DFT results

1. Au<sub>2</sub>Pt<sub>4</sub>Cd<sub>3</sub>Mg<sub>3</sub> (space group I4/mmm): PET-OMat-S (machine-learned potential) unit-cell volume (24 atoms) 418.1 Å³, volume per atom 17.42 Å³
2. CsMgH3 (space group Pmmn): DFT (r2SCAN) unit-cell volume (Z = 6) 519.3 Å³
3. RuTlOCl4 (space group C2/m): rVV10 unit-cell volume (14 atoms) 303.6 Å³
4. B2 cobalt aluminide (space group Pm-3m): DFT (r2SCAN) unit-cell volume 22.50 Å³, number of atoms in the cell 2, volume per atom 11.25 Å³
5. LuPbO<sub>2</sub>F (space group Pnma): r2SCAN+rVV10 unit-cell volume (20 atoms) 324.0 Å³
6. Nb<sub>5</sub>Si<sub>3</sub>B (space group P6<sub>3</sub>/mcm): DFT (r2SCAN) unit-cell volume (Z = 2) 265.9 Å³, volume per atom 14.77 Å³
7. GeSe<sub>2</sub> (germanium diselenide) (space group P4<sub>1</sub>2<sub>1</sub>2): rev-vdW-DF2 unit-cell volume 320.2 Å³, number of atoms in the cell 12, volume per atom 26.68 Å³
8. Sn<sub>2</sub>Ge<sub>5</sub>Si (space group P3m1): GFN1-xTB (tight binding) unit-cell volume 206.8 Å³, number of formula units Z 1, volume per atom 25.85 Å³
9. PtFeMn (space group Fmm2): MACE-MPA-0 (machine-learned potential) unit-cell volume 165.8 Å³, number of atoms in the cell 12, volume per atom 13.82 Å³
10. CsScAsO₄F (space group Pna2₁, orthorhombic): HSEsol unit-cell volume (64 atoms) 1062 Å³
11. YScP2 (space group P4/mmm): DFT-PBEsol unit-cell volume (Z = 1) 80.68 Å³, volume per atom 20.17 Å³
12. Pb<sub>2</sub>Ag<sub>2</sub>ZrCa (space group P-62m): DFT-PBE unit-cell volume 438.1 Å³, number of atoms in the cell 18
13. BaBrI (space group P3m1): DFT (LDA) unit-cell volume 126.7 Å³, number of formula units Z 1
14. Cs2ZrPAs (space group Immm): DFT-PBE unit-cell volume (10 atoms) 415.4 Å³
15. Ni2Al5 (space group C2/c): DFT (r2SCAN) unit-cell volume (28 atoms) 396.2 Å³, volume per atom 14.15 Å³
16. R8 silicon: DFT (LDA) unit-cell volume (hexagonal axes, 24 atoms) 418.2 Å³
17. Sr2OsH6 (space group Fm-3m): DFT (r2SCAN) unit-cell volume 441.8 Å³, number of formula units Z 4, volume per atom 12.27 Å³
18. HgZnSn2Sb4 (space group C2): DFT-PBEsol unit-cell volume (16 atoms) 522.7 Å³
19. Y<sub>5</sub>Ge<sub>6</sub> (space group Cmmm): DFT (r2SCAN) unit-cell volume (22 atoms) 491.0 Å³
20. Mg<sub>7</sub>CaSeSTe<sub>6</sub> (space group Pm): DFT-PBEsol unit-cell volume 508.9 Å³, number of atoms in the cell 16
21. BaZnOS (barium zinc oxysulfide) (space group Cmcm): RPBE unit-cell volume (Z = 4) 333.1 Å³, volume per atom 20.82 Å³
22. CuFeLuGe<sub>2</sub> (space group I-4m2): DFT-PBEsol unit-cell volume 156.7 Å³, number of atoms in the cell 10
23. GeSnO<sub>4</sub> (space group Cmmm): DFT (LDA) unit-cell volume (12 atoms) 124.5 Å³
24. Na<sub>2</sub>ClI (space group R-3m): MACE-MPA-0 (machine-learned potential) unit-cell volume (hexagonal axes) 348.2 Å³, number of atoms in the cell 12
25. Bi<sub>4</sub>Se<sub>3</sub> (space group R-3m): DFT (r2SCAN) unit-cell volume (hexagonal axes, Z = 3) 665.4 Å³
26. InCdSbS (space group R3m): hybrid DFT (HSE06) unit-cell volume (hexagonal axes, 12 atoms) 365.7 Å³
27. Mg2CdHgZnSe5 (space group Cm): SevenNet-l3i5 (machine-learned potential) unit-cell volume (20 atoms) 552.7 Å³, volume per atom 27.63 Å³
28. SnAl<sub>4</sub>O<sub>8</sub> (space group C2/m): DFT-PBEsol unit-cell volume 276.2 Å³, number of atoms in the cell 26
29. BaAs<sub>3</sub> (space group P2<sub>1</sub>/c): DFT-PBEsol unit-cell volume 443.5 Å³, number of formula units Z 4
30. ReNb<sub>3</sub> (space group P4/mmm): DFT-PBEsol unit-cell volume 66.56 Å³, number of formula units Z 1
31. TiNiNa<sub>2</sub>O<sub>4</sub> (space group P2/m): DFT (r2SCAN) unit-cell volume 82.96 Å³, number of formula units Z 1
32. ScCaNaO<sub>3</sub> (space group C2/m): DFT (r2SCAN) unit-cell volume (Z = 4) 291.4 Å³